When francium actinium fluoride (FrAcF4) (space group P4/mmm) is calculated with r2SCAN meta-GGA, the shear elastic modulus is 22.9 GPa, the Young's modulus E is 59.6 GPa, the Poisson's ratio is 0.30, the volumetric mass density is 6.70 g cm⁻³, the bulk modulus is 50.1 GPa and the universal elastic anisotropy index is 0.45. When Ca2V(PO4)(P2O7) (space group P2_1/c) is calculated with HSE06 hybrid DFT, the computed E_gap is 3.44 eV.